Formula & Space group & Functional & Remark & Refractive index n & n$_{max}$ − n$_{min}$ & experiment \\
\hline
KVO$_{3}$ (potassium metavanadate) & Pbcm & PBEsol & of the electrons alone, at long wavelengths & 1.83 & 0.150 & refractive index 1.842 (at 589 nm, middle principal value), size of the birefringence 0.142 \\
B$_{2}$BaCuO$_{5}$ & C2 & revPBE & of the electrons alone, at long wavelengths & 1.97 & 0.544 & - \\